DFT results

ThSnPo (P4/nmm) by r²SCAN → K_0 68 GPa
Al2La2PdPt (Pmc2_1) by r²SCAN → lightness (L*) 77, color coordinate a* -1, CIE 1976 b* coordinate 2, chroma C* 2
Ge2Hf2Pd4Si2Zr (Immm) by r²SCAN → theoretical density 9.936 g cm⁻³, ⟨d_NN⟩ 2.576 Å, lattice parameter along the a axis 3.981 Å, cell parameter along the b axis 6.823 Å, length of lattice vector c 13.23 Å, ⟨d_NN⟩ (Pd site, 10-fold coordination) 2.714 Å
CaRh2 (Fd-3m) by r²SCAN → shear modulus G 51.2 GPa, elastic modulus 137 GPa, Poisson's ratio 0.33, theoretical density 7.74 g cm⁻³, bulk modulus −V(∂P/∂V) 137 GPa, universal elastic anisotropy (A_U) 0.21
Ga4IrLa2Pd3 (P-4m2) by r²SCAN → total DOS at the Fermi energy calculated with SOC 0.65 per eV per atom
AlPdSc4 (F-43m) by r²SCAN → mean atomic volume 21 Å³/atom
Al2GaIr2NiTi3 (Amm2) by r²SCAN → Ga quadrupolar coupling magnitude 22.3 MHz, highest-frequency Ga NQR line 11.2 MHz, EFG tensor eigenvalue V_zz for Al 1.49 ×10²¹ V/m², EFG asymmetry parameter η at the Al site 0.20, Al quadrupolar coupling magnitude 5.28 MHz, highest-frequency Al NQR line 1.57 MHz
double perovskite Ba2MgWO6 (Fm-3m) by r²SCAN → maximum phonon frequency 811 1/cm, average phonon frequency ⟨ω⟩ 323 1/cm, Debye temperature Θ_D based on the mean phonon frequency ⟨ω⟩ 619 K, maximum phonon gap 89 1/cm, zero-point vibrational energy 60.0 meV atom⁻¹, isochoric specific heat capacity (298 K) 0.343 J/g·K
Ag2CaS4Si (Pmn2_1) by HSE → theoretical band gap 3.0 eV
C9H16B9CoP2 (P-1) by r2SCAN+rVV10 → n(Co 3d) per atom summed over filled states 7.7, barycentre of the filled part of the Co 3d band referenced to the valence band edge E_v -1.61 eV, n(B 2p) per atom summed over filled states 2.4, barycentre of the filled part of the B 2p band referenced to the valence band edge E_v -3.98 eV, n(C 2p) per atom summed over filled states 3.1, barycentre of the filled part of the C 2p band referenced to the valence band edge E_v -5.51 eV
hexagonal SrCuAs(0001) on a rhombohedral InGaZnO4(11-20) substrate by r2SCAN+rVV10 → work of separation 1.22 J m⁻², shortest interfacial contact distance 2.32 Å, dipole potential step across the interface -2.48 eV
α-CoV2O6 (C2/m) by r2SCAN+U (remark: without LO-TO splitting) → highest optical phonon frequency at Γ 932 1/cm
C54 Al2Ru by rev-vdW-DF2 → minimum optical phonon frequency ω_min at the Γ point (imaginary modes negative) 126.7 1/cm
Cu2ScSe3 (C2/m) by r²SCAN → theoretical density 5.40 g cm⁻³, formation energy with respect to competing phases 48 meV atom⁻¹, cohesive energy 4.12 eV/atom, electronic density of states at the Fermi level N(E_F) 0.50 per eV per atom
Ce8Re13B12 (R-3m) by r²SCAN → average Bader volume per Ce atom 17.7 Å3, average Bader volume per Re atom 17.5 Å3, average Bader volume per B atom 8.7 Å3
C9H16N2O3 (P-1) by r2SCAN+rVV10 → elastic tensor component C44 9.4 GPa, elastic tensor component C55 9.7 GPa, elastic tensor component C66 9.5 GPa, elastic tensor component C14 0.4 GPa, elastic tensor component C15 1.2 GPa, elastic tensor component C16 -0.3 GPa
NTi2Zn MAX phase by r²SCAN → K_0 151 GPa
I2O2W (P4/mmm) by r2SCAN+rVV10 → EFG tensor eigenvalue V_zz for I 27.8 ×10²¹ V/m², EFG asymmetry parameter η at the I site 0.00, I quadrupolar coupling magnitude 463 MHz, highest-frequency I NQR line 139 MHz
CoO6PdZr (Pca2_1) by r2SCAN+U (remark: the magnetic order is undecided) → largest atomic magnetic moment 0.42 μ_B, magnetic polarization J 0.13 T, modulus of the electron spin polarization P(E_F) 100 %, energy gain of the FM state over the most stable alternative spin configuration 0.0 meV per magnetic atom
AlCuMgNi (F-43m), constrained to the MgPtNiAl lattice by PBEsol+DMFT → largest screened d-shell local moment in the paramagnetic phase 0.054 μ_B, largest instantaneous d-electron local moment 0.903 μ_B, effective mass enhancement 1.140
BiInO3 (Pnma), T = 300 K by r²SCAN → κ_L along a 2.5 W/(m K), κ_lat (b axis) 2.7 W/(m K), lattice thermal conductivity κ_l in the c direction 2.8 W/(m K)
VTe2 (R3m) by r2SCAN+rVV10 → EFG tensor eigenvalue V_zz for V -5.07 ×10²¹ V/m², EFG asymmetry parameter η at the V site 0.00, V quadrupolar coupling magnitude 6.37 MHz, highest-frequency V NQR line 1.36 MHz
lautarite CaI2O6 (P2_1/c) by r²SCAN → EFG tensor eigenvalue V_zz for Ca -2.46 ×10²¹ V/m², EFG asymmetry parameter η at the Ca site 0.72, Ca quadrupolar coupling magnitude 2.43 MHz, highest-frequency Ca NQR line 0.492 MHz
C12H12Br2CdN2O2 (P-1), V(O) defect, at the chemical potentials of the host's decomposition phases by r2SCAN+rVV10 with HSE06 band edges → charge-state 0 formation energy (E_F at the VB maximum) 0.23 eV